Ta₂NbN₃ (P6̄2m, no. 189) / r2SCAN meta-GGA / volume of the unit cell (6 atoms) 68.23 Å³
Hf₃Zr₃W₄N₆S₈Br₄F₂ (P3, no. 143) / r2SCAN meta-GGA / unit cell volume 578.1 Å³ / number of formula units Z 1